## hexagonal VZrC$_2$ (P$\bar{6}$m2, no. 187)
PET-OMat-S (machine-learned potential) results
bulk modulus: 190 GPa

## Rb2NiC2 (P-3m1)
r²SCAN+rVV10 results
bulk modulus: 38 GPa